First-principles data

Formula & Symmetry & Functional & Result \\
\hline
Ta3TiC4 & Pm-3m & GGA-PBEsol & conventional cell volume 85.61 Å³; number of atoms in the cell 8 \\
BiInSb2Te6 & R3m, #160 & r2SCAN+D3(BJ) & conventional cell volume (hexagonal axes, 30 atoms) 987.8 Å³ \\
KLaTi2O6 & C2/m, #12 & r²SCAN & conventional cell volume 338.1 Å³; number of formula units Z 2 \\
KMnCr2S5 & C2/m & r²SCAN & conventional cell volume 705.2 Å³; number of atoms in the cell 36; volume per atom 19.59 Å³ \\
CaHfNb2O8 & I-4m2 & AM05 & conventional cell volume (24 atoms) 328.7 Å³; volume per atom 13.69 Å³ \\
BST50 (BaSrTi2O6) & Fm-3m, #225 & revPBE+D3 & conventional cell volume (40 atoms) 494.4 Å³ \\
AlRhO3 & R3c, #161 & HSE & conventional cell volume (hexagonal axes) 283.8 Å³; number of formula units Z 6 \\
Cu2HgTiTe4 & I-42m & PET-OMAD-S (machine-learned potential) & conventional cell volume 452.8 Å³; number of formula units Z 2 \\
löllingite (iron diarsenide) & - & LDA & conventional cell volume (6 atoms) 86.27 Å³ \\
Bi2CdO4 & R-3m, #166 & r2SCAN+rVV10 & conventional cell volume (hexagonal axes) 374.0 Å³; number of atoms in the cell 21; volume per atom 17.81 Å³ \\
ZrPtO4 & I41md & HSE & conventional cell volume 283.6 Å³; number of formula units Z 4; volume per atom 11.82 Å³ \\
Pb2BiOF5 & Imm2 & GGA-PBEsol & conventional cell volume 297.9 Å³; number of formula units Z 2 \\